Simulation summary

Be2GeO4 (I-42d), bands: hse06, direction: fastest, kelvin: 300, field: 100, length: 50, alpha: 0.27 by ensemble Monte Carlo (on r2SCAN's valleys corrected by HSE06, with an input set by hand) (remark: with an input chosen by hand) → average electron transit velocity for the first 50 nm traveled in a 100 kV/cm field 0.95 10⁷ cm/s, μ_e along the field (Monte Carlo) 190 cm²/(V s)
stannite-type silver zinc tin sulfide by ensemble Monte Carlo (on r2SCAN's valleys corrected by HSE06) → average electron transit velocity for the first 50 nm traveled in a 100 kV/cm field 2.57 10⁷ cm/s, v_drift (electrons, F = 100 kV/cm) 1.17 10⁷ cm/s
LiIn3AlAs3Se2 (Imm2), bands: hse06, direction: fastest, kelvin: 300, field: 100, length: 50 by ensemble Monte Carlo (on r2SCAN's valleys corrected by HSE06) → average electron transit velocity for the first 50 nm traveled in a 100 kV/cm field 4.34 10⁷ cm/s, μ_e along the field (Monte Carlo) 2400 cm²/(V s)